Computed values

K<sub>3</sub>Hg<sub>6</sub>Sn<sub>4</sub>F<sub>23</sub> [C2/m]
functional: r²SCAN with independent particles and HSE06's gap
high-frequency dielectric constant ε<sub>∞</sub> in the independent-particle approximation: 3.09
polarization-dependent absorption edge shift: 0.06 eV
maximum theoretical power conversion efficiency (PCE) of a solar absorber layer 500 nm thick: 0.8 %
absorption coefficient at 589 nm: 0.00 per μm

Zn<sub>2</sub>SbBF<sub>4</sub> [P2<sub>1</sub>2<sub>1</sub>2<sub>1</sub>]
functional: r²SCAN+rVV10 with independent particles and HSE06's gap
high-frequency dielectric constant ε<sub>∞</sub> in the independent-particle approximation: 4.18
ν<sub>d</sub>: 11.1
polarization-dependent absorption edge shift: 0.19 eV
absorption coefficient at 589 nm: 0.00 per μm

Ca<sub>5</sub>Fe<sub>3</sub>O<sub>8</sub> [F222], gap: HSE06, wavelength: 589, thickness: 500
functional: r²SCAN+U with independent particles and HSE06's gap
high-frequency dielectric constant ε<sub>∞</sub> in the independent-particle approximation: 3.86

CsAuSe3 [C2/c]
functional: an independent-particle absorption spectrum (r²SCAN+rVV10, shifted to HSE06's gap)
high-frequency dielectric constant ε<sub>∞</sub> in the independent-particle approximation: 6.89
polarization-dependent absorption edge shift: 0.13 eV
calculated energy of the absorption threshold above the fundamental gap: 0.35 eV